Simulation summary

We ran r2SCAN on Zr2CuZn6 in P6/mmm and found that its volume of the unit cell (9 atoms) is 142.3 Å³ and its volume per atom is 15.81 Å³.
We ran PBE on NbV6Sb in Pmm2 and found that its volume of the unit cell is 120.1 Å³ and its number of formula units Z is 1.
When C18Br6 in Fdd2 is calculated with vdW-DF2, the volume of the unit cell is 3957 Å³ and the number of atoms in the cell is 192.
We ran r2SCAN on LiCrTi2O6 in R3 and found that its volume of the unit cell (hexagonal axes, 30 atoms) is 296.1 Å³.
We ran PBEsol on BaPtSb in P-6m2 and found that its volume of the unit cell is 87.08 Å³ and its number of atoms in the cell is 3.
When corundum-type Ti2O3 is calculated with rVV10, the volume of the unit cell (hexagonal axes) is 319.5 Å³, the number of atoms in the cell is 30 and the volume per atom is 10.65 Å³.
When In4PSb3 in P-4m2 is calculated with r2SCAN, the volume of the unit cell (8 atoms) is 261.3 Å³.
When PbFe2(AsO4)2(OH)2 in C2/m is calculated with r²SCAN+U, the volume of the unit cell (34 atoms) is 395.1 Å³.
We ran LDA on HfZr3Se2S6 in C2 and found that its volume of the unit cell is 542.3 Å³ and its number of atoms in the cell is 24.
We ran r2SCAN on MgIr2Si2 in Pmmn and found that its volume of the unit cell is 153.3 Å³, its number of atoms in the cell is 10 and its volume per atom is 15.33 Å³.
When Sr2ZnWO6 in Fm-3m is calculated with r²SCAN+rVV10, the volume of the unit cell (40 atoms) is 500.7 Å³.
We ran r²SCAN+D3(BJ) on CF4 phase II and found that its volume of the unit cell is 252.8 Å³ and its number of atoms in the cell is 20.